{"compound": "Zn22Hf", "space_group": "Fd-3m", "method": "r2SCAN", "distance between nearest zinc atoms [Å]": 2.46, "Hf–Zn nearest-neighbor distance [Å]": 2.97}
{"compound": "Al2Pd9Sc", "space_group": "P4/mmm", "method": "r2SCAN", "Pd–Al nearest-neighbor distance [Å]": 2.72, "distance between nearest palladium atoms [Å]": 2.72, "Sc–Pd nearest-neighbor distance [Å]": 2.77}
{"compound": "Al7Zr", "space_group": "Fm-3m", "method": "r2SCAN", "distance between nearest aluminum atoms [Å]": 2.88, "Zr–Al nearest-neighbor distance [Å]": 2.88}
{"compound": "CuCd2P2O8", "space_group": "P-1", "method": "r2SCAN+U", "P–O nearest-neighbor distance [Å]": 1.53, "Cu–O nearest-neighbor distance [Å]": 1.93, "Cd–O nearest-neighbor distance [Å]": 2.25}
{"compound": "Y2Ru2Zn3", "space_group": "C2/m", "method": "r2SCAN", "distance between nearest ruthenium atoms [Å]": 2.37, "Ru–Zn nearest-neighbor distance [Å]": 2.45, "Y–Ru nearest-neighbor distance [Å]": 3.00}
{"compound": "SnAgLaTe3", "space_group": "P2_1/m", "method": "r2SCAN+rVV10", "distance between nearest silver atoms [Å]": 2.85, "Ag–Te nearest-neighbor distance [Å]": 2.87, "Sn–Te nearest-neighbor distance [Å]": 3.03, "La–Te nearest-neighbor distance [Å]": 3.28}
{"compound": "AgPt2Mg6", "space_group": "P-3m1", "method": "r2SCAN", "Mg–Ag nearest-neighbor distance [Å]": 2.63, "Mg–Pt nearest-neighbor distance [Å]": 2.71}
{"compound": "ordered RbI0.5Br1.5", "space_group": "P4_2/nmc", "method": "r2SCAN+rVV10", "I–Br nearest-neighbor distance [Å]": 2.77, "Rb–Br nearest-neighbor distance [Å]": 3.38, "distance between nearest bromine atoms [Å]": 3.41}
{"compound": "AlRb2BS4", "space_group": "Fddd", "method": "r2SCAN+rVV10", "B–S nearest-neighbor distance [Å]": 1.97, "Al–S nearest-neighbor distance [Å]": 2.22, "Rb–S nearest-neighbor distance [Å]": 3.34}
{"compound": "Tl2NiAs2O6", "space_group": "P-1", "method": "r2SCAN+U+rVV10", "As–O nearest-neighbor distance [Å]": 1.68, "Ni–O nearest-neighbor distance [Å]": 1.91, "Tl–O nearest-neighbor distance [Å]": 2.60}
{"compound": "AuPt5Ba12", "space_group": "C2/m", "method": "r2SCAN+rVV10", "Ba–Pt nearest-neighbor distance [Å]": 3.11, "Ba–Au nearest-neighbor distance [Å]": 3.24}
{"compound": "Au9Pd2Ca3", "space_group": "Immm", "method": "r2SCAN", "distance between nearest gold atoms [Å]": 2.67, "Pd–Au nearest-neighbor distance [Å]": 2.79, "Ca–Pd nearest-neighbor distance [Å]": 2.99, "Ca–Au nearest-neighbor distance [Å]": 3.17}
{"compound": "CrFe4LaSr4O15", "space_group": "Cm", "method": "r2SCAN+U", "Cr–O nearest-neighbor distance [Å]": 1.67, "Fe–O nearest-neighbor distance [Å]": 1.84, "La–O nearest-neighbor distance [Å]": 2.63, "Sr–O nearest-neighbor distance [Å]": 2.63}
{"compound": "C15H10KNO5", "space_group": "P2_1", "method": "r2SCAN+rVV10", "O–H nearest-neighbor distance [Å]": 1.00, "C–H nearest-neighbor distance [Å]": 1.08, "C–O nearest-neighbor distance [Å]": 1.22, "distance between nearest carbon atoms [Å]": 1.38, "C–N nearest-neighbor distance [Å]": 1.40, "K–O nearest-neighbor distance [Å]": 2.63}
{"compound": "Au6PdHf2", "space_group": "C2/m", "method": "r2SCAN", "distance between nearest gold atoms [Å]": 2.80, "Hf–Pd nearest-neighbor distance [Å]": 2.81, "Hf–Au nearest-neighbor distance [Å]": 2.84, "Pd–Au nearest-neighbor distance [Å]": 2.84}
{"compound": "Ga2Zn2Ba", "space_group": "I4/mmm", "method": "r2SCAN", "Zn–Ga nearest-neighbor distance [Å]": 2.63, "Ba–Ga nearest-neighbor distance [Å]": 3.45}
{"compound": "U2AgTl2Te6", "space_group": "C2/m", "method": "r2SCAN+rVV10", "U–Te nearest-neighbor distance [Å]": 3.01, "Ag–Te nearest-neighbor distance [Å]": 3.08, "Tl–Te nearest-neighbor distance [Å]": 3.36}
{"compound": "SnAgY3Se7", "space_group": "P6_3", "method": "r2SCAN", "Sn–Se nearest-neighbor distance [Å]": 2.53, "Ag–Se nearest-neighbor distance [Å]": 2.58, "Y–Se nearest-neighbor distance [Å]": 2.85}
{"compound": "RaPoO3", "space_group": "P2_1/m", "method": "r2SCAN+rVV10", "Po–O nearest-neighbor distance [Å]": 1.98, "Ra–O nearest-neighbor distance [Å]": 2.78}
{"compound": "InCo2Pr", "space_group": "Pmma", "method": "r2SCAN", "distance between nearest cobalt atoms [Å]": 2.45, "Co–In nearest-neighbor distance [Å]": 2.80, "Pr–Co nearest-neighbor distance [Å]": 2.80}
{"compound": "Sr2MnB2O6", "space_group": "R-3m", "method": "r2SCAN+U", "B–O nearest-neighbor distance [Å]": 1.38, "Mn–O nearest-neighbor distance [Å]": 2.16, "Sr–O nearest-neighbor distance [Å]": 2.67}
{"compound": "Cu2CeKCl8", "space_group": "P-1", "method": "r2SCAN+U", "Cu–Cl nearest-neighbor distance [Å]": 2.23, "Ce–Cl nearest-neighbor distance [Å]": 2.57, "K–Cl nearest-neighbor distance [Å]": 3.13}
{"compound": "CuLaSrSe3", "space_group": "Cmcm", "method": "r2SCAN+rVV10", "Cu–Se nearest-neighbor distance [Å]": 2.45, "La–Se nearest-neighbor distance [Å]": 2.97, "Sr–Se nearest-neighbor distance [Å]": 3.12}
{"compound": "CrB-type YGe", "space_group": "Cmcm", "method": "r2SCAN", "distance between nearest germanium atoms [Å]": 2.69, "Y–Ge nearest-neighbor distance [Å]": 2.97}